Computed values

[PET-OMAD-S (machine-learned potential)] ScMoV4 [F-43m]: lowest optical phonon at the zone centre (negative if imaginary) = 129.7 cm⁻¹
[r²SCAN+rVV10] C20H8O6 [I41md]: electrons per atom (filled shells, C 2p) = 2.6, band centre from the valence band top (filled shells, C 2p) = -4.97 eV, electrons per atom (filled shells, H 1s) = 0.7, band centre from the valence band top (filled shells, H 1s) = -5.58 eV, electrons per atom (filled shells, O 2p) = 4.5, band centre from the valence band top (filled shells, O 2p) = -3.12 eV